| Crystal | Symmetry | System | Functional | Remark | Result |
|---|---|---|---|---|---|
| K2LiGaF6 | Fm-3m | Mg on Li's site | r2SCAN with HSE06 band edges | further charges may be stable | unpaired-electron count n<sub>unp</sub> at a net charge of +1 0.00; unpaired-electron count n<sub>unp</sub> at a net charge of 0 1 |
| Hf3Bi2 | I4/mmm | - | optB86b-vdW | - | V/N 24.2 Å³ per atom |
| wurtz-stannite AgCd<sub>2</sub>GaSe<sub>4</sub> (110) | - | terminated by Ag over Se, from the bulk band edges | HSE06 | - | E<sub>vac</sub> − E<sub>CBM</sub> 4.57 eV |
| Cs<sub>3</sub>YF<sub>6</sub> | I4/mmm | - | r2SCAN0 | - | formation enthalpy -3.56 eV per atom |
| rooseveltite (bismuth(III) arsenate) | - | substitutional praseodymium on the bismuth site (PrBi), Δμ at the growth limit of lowest defect ΔH<sub>f</sub> | r2SCAN with HSE06 band edges | - | energy of defect formation with the Fermi level at the gap centre 0.02 eV |
| Lu2AlNbO7 | Cm | +1.6% biaxial strain in the (001) plane, other dimensions held | vdW-DF-cx | - | harmonic average of the effective mass of holes over crystal directions 3.422 m_0; elastic strain energy 6.626 meV/atom; ⟨σ<sub>∥</sub>⟩ (tension positive) 4.580 GPa |
| Pd<sub>2</sub>Ag<sub>5</sub> | C2/m | - | r2SCAN | - | avg. Bader vol. (Pd) 17.1 Å3; avg. Bader vol. (Ag) 16.3 Å3 |
| MgZr<sub>5</sub>Al<sub>3</sub> | P6<sub>3</sub>/mcm | - | r2SCAN | - | ⟨q<sub>Bader</sub>⟩(Zr) 0.69 e; ⟨q<sub>Bader</sub>⟩(Al) -1.54 e |
| La<sub>2</sub>PdSn<sub>2</sub> | C2/m | - | r2SCAN | - | La 5d PDOS at E<sub>F</sub> (states/eV/La atom) 0.84; La 4f PDOS at E<sub>F</sub> (states/eV/La atom) 0.060; Pd 4d PDOS at E<sub>F</sub> (states/eV/Pd atom) 0.18; Sn 5s PDOS at E<sub>F</sub> (states/eV/Sn atom) 0.014; Sn 5p PDOS at E<sub>F</sub> (states/eV/Sn atom) 0.24 |
| NbTaAl<sub>10</sub> | P312 | - | r2SCAN | - | formation enthalpy -0.21 eV per atom |
| Na<sub>2</sub>NiPdF<sub>8</sub> | Cmmm | - | HSE06 | - | calculated electronic band gap 2.48 eV |
| titanium(IV) sulfide (TiS<sub>2</sub>) | R-3m | substitutional aluminum on the titanium site (AlTi) | DD-RSH-CAM | - | charge-state transition level (-/0) referenced to the VBM 0.00 eV; charge-state transition level (-/0) under the CBM 0.74 eV |
| Mg<sub>3</sub>Be<sub>8</sub>SnTe<sub>12</sub> | P1 | - | HSEsol | - | calculated electronic band gap 1.01 eV |
| CsCdCoH<sub>6</sub> | P312 | - | PBEsol | without LO-TO splitting | highest phonon wavenumber at q = 0 (without LO–TO splitting) 1893 cm^-1 |
| Sr<sub>2</sub>Ag<sub>3</sub>InAl<sub>4</sub> | P-4m2 | - | r2SCAN | - | L* 83; CIELAB a* -2; CIELAB b* 14; C* 14 |
| Nb2RhIr | P4/mmm | - | r2SCAN | - | Nb 4d PDOS at E<sub>F</sub> (states/eV/Nb atom) 0.95; Rh 4d PDOS at E<sub>F</sub> (states/eV/Rh atom) 0.42; Ir 5d PDOS at E<sub>F</sub> (states/eV/Ir atom) 0.41 |
| LuOsPd | P-1 | - | r2SCAN | - | formation enthalpy -0.59 eV per atom |
| Fm-3m TiN(100) on Fm-3m KCl(100) | - | - | r2SCAN+rVV10 | - | shortest distance across the interface 3.09 Å; interface dipole (ID) 0.636 eV |
| TaMnPt<sub>2</sub> | I4/mmm | - | r2SCAN | - | elastic constant C<sub>11</sub> 302 GPa; elastic constant C<sub>12</sub> 187 GPa; elastic constant C<sub>13</sub> 167 GPa; elastic constant C<sub>33</sub> 398 GPa; elastic constant C<sub>44</sub> 137 GPa; elastic constant C<sub>66</sub> 151 GPa |
| BaPb2AtF5 | P4/nmm | - | r2SCAN | - | energy above the convex hull 0.0 meV/atom; theoretical density 7.60 g cm⁻³; ΔH<sub>f</sub> (incl. SOC) -2.709 eV per atom |
| Ca3Sn | P63/mmc | - | r2SCAN | - | density of states at the Fermi energy including spin-orbit interaction 0.28 per eV per atom |
| Ni2MnSnO6 | R3 | 119Sn Mössbauer spectrum | r2SCAN | - | Sn isomer shift relative to CaSnO<sub>3</sub> or SnO<sub>2</sub> 0.26 mm/s; Sn quadrupole splitting -0.20 mm/s; main component V<sub>zz</sub> of the EFG tensor at Sn 2.37 ×10²¹ V/m²; Sn quadrupolar asymmetry parameter η<sub>Q</sub> 0.00 |
| C<sub>18</sub>H<sub>20</sub>MnN<sub>4</sub>O<sub>6</sub>S<sub>2</sub> | P-1 | - | r2SCAN+rVV10 | - | number of electrons in occupied 2p states per C atom 2.5; band center ε_2p − E<sub>VBM</sub> of occupied C states -6.45 eV; number of electrons in occupied 2p states per O atom 4.8; band center ε_2p − E<sub>VBM</sub> of occupied O states -5.01 eV; number of electrons in occupied 3p states per S atom 4.3; band center ε_3p − E<sub>VBM</sub> of occupied S states -2.97 eV |
| BaCaSc2F10 | I4/mmm | - | r2SCAN | - | energy above the convex hull 2 meV/atom; atomisation energy per atom 5.76 eV per atom; theoretical density 4.38 g cm⁻³ |
| La<sub>2</sub>PtAl<sub>6</sub> | P-3m1 | - | r2SCAN | - | hyperbolic window width 0.00 eV; ⟨ε<sub>2</sub>^inter⟩ (800–2500 nm) 41 |
| Ca<sub>2</sub>InGe<sub>2</sub> | P4/mbm | - | PBEsol | - | V/N 23.4 Å³ per atom |
| MgTiPt<sub>2</sub> | P4/mmm | - | PET-OMat-S (machine-learned potential) | without LO-TO splitting | highest phonon wavenumber at q = 0 (without LO–TO splitting) 283 cm^-1 |
| CsRb3K2I6 | C2/m | - | r2SCAN+rVV10 | - | number of electrons in occupied 5p states per Cs atom 6.0; band center ε_5p − E<sub>VBM</sub> of occupied Cs states -6.78 eV; number of electrons in occupied 4p states per Rb atom 6.0; band center ε_4p − E<sub>VBM</sub> of occupied Rb states -9.41 eV; number of electrons in occupied 3p states per K atom 6.0; band center ε_3p − E<sub>VBM</sub> of occupied K states -12.30 eV |
| TmNiP | P6<sub>3</sub>/mmc | - | r2SCAN | - | theoretical density 8.88 g cm⁻³; decomposition energy (negative if stable) -57 meV/atom; electronic DOS g(E<sub>F</sub>) 0.40 per eV per atom |
| HfSnGe<sub>2</sub>O<sub>8</sub> | C2/m | - | PET-OMAD-S (machine-learned potential) | - | lowest zone-center optical phonon frequency (negative if imaginary) 89.38 cm^-1; lattice thermal conductivity at 300 K, averaged over x, y and z 15.34 W/m·K; direction-averaged lattice contribution to the thermal conductivity at 300 K with every element isotopically pure 15.64 W/m·K |
| silicon (Si) | - | complex formed by substitutional sulfur and substitutional gallium (SSi–GaSi) | HSE06 | - | pairing energy (Ga<sub>Si</sub><sup>-</sup> + S<sub>Si</sub><sup>2+</sup> -> (Ga<sub>Si</sub>–S<sub>Si</sub>)<sup>+</sup>, positive if bound) 1.52 eV; pairing energy (Ga<sub>Si</sub><sup>-</sup> + S<sub>Si</sub><sup>+</sup> -> (Ga<sub>Si</sub>–S<sub>Si</sub>)<sup>0</sup>, positive if bound) 1.10 eV |
| ScPtAl<sub>5</sub> (112) | P4/mmm | - | r2SCAN | - | surface formation energy 1.25 J m-2 |